First-principles data

## Hf4AlSnC2 (P-6m2)
r2SCAN results
reflectivity at 450 nm: 44 %
reflectivity at 550 nm: 44 %
reflectivity at 633 nm: 51 %
reflectivity at 650 nm: 52 %

## cesium tetradecahydrononaborate (CsB9H14) (P-1, No. 2), (100) facet, terminated by H (out of CsH), with a half-occupied layer of H, a half-occupied layer of H, Cs (out of CsH) and B beneath
r2SCAN results
position of filled surface states above the valence band edge: 0.27 eV
azimuthally averaged tensile surface stress: 0.1 N/m

## La2CoIr4As3 (P-4m2)
r2SCAN results
lanthanum 5d density of states at the Fermi energy per eV per lanthanum atom: 0.43
lanthanum 4f density of states at the Fermi energy per eV per lanthanum atom: 0.092
cobalt 3d density of states at the Fermi energy per eV per cobalt atom: 0.84
iridium 5d density of states at the Fermi energy per eV per iridium atom: 0.39
arsenic 4s density of states at the Fermi energy per eV per arsenic atom: 0.019
arsenic 4p density of states at the Fermi energy per eV per arsenic atom: 0.17

## Ti2Ta3Mo4 (P-3m1, No. 164)
r2SCAN results
formation enthalpy: -0.12 eV atom⁻¹

## SrFeIrO6 (P312, No. 149)
HSE06 results
magnitude of the largest Fe magnetic moment within atomic spheres: 3.36 μB
magnitude of the largest Ir magnetic moment within atomic spheres: 1.15 μB
magnitude of the largest O magnetic moment within atomic spheres: 0.37 μB

## Y6MoO12 (R-3, No. 148), conduction-band electrons
HSE06+SOC results
remark: The electrons are so heavy that they may hop rather than move in bands, which the calculation assumes
largest ratio of power factor to scattering time at 300 K: 4.8 ×10¹⁰ W/(m K² s)
largest ratio of power factor to scattering time at 600 K: 3.5 ×10¹⁰ W/(m K² s)
largest ratio of power factor to scattering time at 900 K: 3.1 ×10¹⁰ W/(m K² s)

## TiCrB4 (P6/mmm, No. 191)
r²SCAN+SOC results
orbital moment of Ti for c-axis magnetisation: -0.004 μB
orbital moment of Ti for a-axis magnetisation: -0.007 μB

## Ta6Mo (401) (C2/m, No. 12)
r2SCAN results
workfunction: 4.80 eV